DFT results

r²SCAN gives CaTiBr5 (C2/c) a net magnetic moment of 0.14 μB/atom.
r²SCAN shifted to the HSE06 gap gives K4HgNp3O12 (Im-3m) a direct absorption at 589 nm of 0.00 per μm and an efficiency of an ideal solar cell 0.5 μm thick by direct absorption of 2.2 %.